Calculated properties

[r2SCAN+U+rVV10] NaTlMnI6 in P312: volume = 36.1 Å³/atom